{"formula": "Cu9O2(PO4)4(OH)2", "sg": "P-1, #2", "case": "(010)-oriented surface, top layer O, then CuO, from the bulk band edges", "xc": "r2SCAN", "E_vac − E_VBM [eV]": 6.99}